Calculated properties

1. Sc₃FeRh₂ (space group P4/mmm): HSE03 calculated band gap 0.0 eV
2. Cs₂KRbTe₆ (space group Cm): MS2 electron effective mass 0.42 m0
3. CdBeS2 (space group Pmc21): r2SCAN elastic constant C11 111 GPa, elastic constant C12 49.9 GPa, elastic constant C13 38.8 GPa, elastic constant C22 132 GPa, elastic constant C23 56.0 GPa, elastic constant C33 149 GPa
4. Li2BeH4 (space group P21/c): r2SCAN elastic constant C11 57.2 GPa, elastic constant C12 11.3 GPa, elastic constant C13 12.5 GPa, elastic constant C22 66.1 GPa, elastic constant C23 24.9 GPa, elastic constant C33 46.7 GPa
5. Cs₂Zr(IO₃)₆ (space group R3̄): r²SCAN shifted to the HSE06 gap direct absorption onset at α = 1 μm⁻¹ 4.97 eV, calculated offset of the absorption onset above the band gap 0.22 eV, direct absorption onset at α = 10 μm⁻¹ 5.00 eV, absorption coefficient at 589 nm from direct transitions 0.00 per μm, ideal solar cell efficiency for a 0.5 μm thick absorber with direct absorption only 0.0 %
6. CaAuSn₂ (space group Cmcm): r2SCAN principal component of the electric field gradient at the calcium site 0.60 ×10²¹ V/m², η of the EFG at Ca 0.21, Ca quadrupolar coupling magnitude 0.593 MHz, maximum calcium nuclear quadrupole resonance (NQR) frequency 0.126 MHz, principal component of the electric field gradient at the tin site 13.2 ×10²¹ V/m², η of the EFG at Sn 0.69
7. ThMn₃NiP₁₂ (space group R3̄), double counting: fixed, bands: r2scan, kelvin: 600: r²SCAN+DMFT at 600 K with a fixed double counting, paramagnetic, with an assumed rate for phonons (remark: with mostly assumed scattering) electrical resistivity at 600 K from dynamical mean-field theory 329 μΩ cm, DFT+DMFT thermopower S(600 K) 103 μV/K
8. CsNiI₃ (space group P6₃/mmc), at a temperature of 300 K: r²SCAN+U+rVV10 κ_lat 0.61 W/m-K, lattice thermal conductivity κ_l in the absence of isotopic disorder 0.61 W/m-K, lattice thermal conductivity κ_L for 100 nm grains 0.55 W/m-K, phonon thermal diffusivity 0.55 mm²/s, isochoric heat capacity Cv 1.10 MJ/(m³ K), heat-capacity-weighted anharmonic phonon linewidth as a percentage of frequency 5.3
9. LaGaOSe₂ (space group Pca2₁), n-type conduction: r²SCAN+SOC thermopower at 600 K for a doping level of 1e+18 cm⁻³ -611 μV/K, thermopower at 600 K for a doping level of 1e+19 cm⁻³ -413 μV/K, thermopower at 600 K for a doping level of 1e+20 cm⁻³ -218 μV/K, thermopower at 600 K for a doping level of 1e+21 cm⁻³ -71 μV/K
10. Cs₂CeBr₅ (space group Pnma): r²SCAN+U n(Cs 5p) per atom summed over filled states 6.0, DOS-weighted average of E − E_VBM over occupied Cs 5p states -7.42 eV, n(Ce 5d) per atom summed over filled states 1.6, n(Ce 4f) per atom summed over filled states 1.2, DOS-weighted average of E − E_VBM over occupied Ce 4f states -0.15 eV, n(Br 4p) per atom summed over filled states 5.5
11. ZnIn₂SnN₄ (space group I4̄2m): SOGGA (remark: without LO-TO splitting) ω_max(Γ) 613 cm^-1
12. Al2PAs (space group R-3m): r²SCAN-L V/N 17 Å³ per atom
13. double perovskite Ba₂CaTeO₆, at a temperature of 300 K: r2SCAN size of cubic forces relative to harmonic forces in per cent for classical thermal motion 14, percent of heat-carrying phonon scattering due to four-phonon processes 32, percentage of lattice thermal conductivity from wave-like tunnelling 7
14. GaAl2BP4 (space group Imm2): r2SCAN unit cell dimension a 3.808 Å, lattice constant b 12.43 Å, lattice constant c 6.221 Å, density 2.915 g cm⁻³, mean nearest-neighbour (NN) spacing 2.148 Å
15. MgBeSe₂ (space group I4̄2d): HSE06 magnetic moment 0.0 μ_B/atom
16. AlSb(001)/Dy interface: r²SCAN with HSE06 band edges (remark: this method failed a lab check: a barrier's change between two contacts on one III–V crystal; this method failed a lab check: a barrier's change between two nitrides or other such compounds on Si or Ge; 4f levels left out) E_c − E_F at the interface 0.42 eV, E_F − E_v at the interface 1.16 eV
17. CuInGa (space group P4/nmm): r2SCAN Re ε_r at 633 nm wavelength -6.8, ε″(633 nm) 39
18. Zr₄W₃Re₅(111) slab (space group Amm2): r2SCAN specific surface energy 3.1 J m⁻²
19. Zr2N (space group I41/amd), spin-orbit: if heavy: phonons alone in r²SCAN, at 300 K phonon contribution to the electrical resistivity at room temperature at the r2SCAN level, with any spin-orbit coupling (SOC) correction included 46.17 μΩ cm, electron mean free path λ at room temperature (r2SCAN, with any SOC correction) 5.0 nm
20. Ag₃Zn₂Al₆ (space group R3̄m), Ga replacing Al (next to 9 Al and 3 Zn), 1/24 substitution: r2SCAN average DOS within approximately ±0.4 eV of the Fermi level 0.310 states/eV per atom
21. InCrF₆ (space group R3̄): HSE06 electronic contribution to the dielectric constant 2.33, optical refractive index 1.53, birefringence magnitude 0.019, below-bandgap Fresnel reflectance 0.043, optical polarizability 7.67 Å³ per formula unit
22. Hf2Co3Zn2 (space group C2/m): r2SCAN V/N 14 Å³ per atom
23. WRu8 (space group I4/mmm): mTASK average DOS within approximately ±0.2 eV of the Fermi level 0.978 states/eV per atom
24. ScFeBC (space group P4/nmm): MS2 (remark: doubtful: it includes the strain energy of another functional's geometry) formation enthalpy -0.4 eV per atom
25. Cu2STe (space group R3m): vdW-DF calculated band gap 0.0 eV
26. Rb₂CrCl₄F₂ (space group Fmmm): r²SCAN+U+rVV10 electron effective mass 12.00 m0
27. Ca₂ScTaO₆ (space group P2₁/m): r2SCAN formation enthalpy -3.5 eV per atom
28. BaZn(BO3)F (space group P-6): HSE06 dS/dΩ of the strongest Raman line with ω > 50 cm⁻¹ (HSE06) 37.0 10⁻⁹ per cm and steradian, total Raman scattering efficiency above 50 cm⁻¹ (HSE06, LO modes excluded) 84.5 10⁻⁹ per cm and steradian, fraction of the total integrated Raman intensity in the strongest peak (HSE06) 44 %, highest zone-centre vibrational wavenumber from HSE06, excluding the LO shift 1270 cm^-1
29. V₂Ni₉Cu (space group P4/mmm): r2SCAN worst-axis resistivity scaling figure of merit ρ_0 × λ 30.7 ×10⁻¹⁶ Ω m², current spin polarisation P -11 %
30. BaPd2Ag4 (space group I4/mmm): SOGGA V/N 19 Å³ per atom
31. Pm-3n V3Sb(100) on Immm K2PtS2(001): r²SCAN+rVV10 shortest nearest-neighbour distance across the interface 2.62 Å, interfacial dipole energy 2.82 eV
32. TlVAsI₆ (space group P312): r²SCAN+U+rVV10 avg. Bader charge (Tl) 0.61 e, avg. Bader charge (V) 1.23 e, avg. Bader charge (As) 0.66 e, avg. Bader charge (I) -0.42 e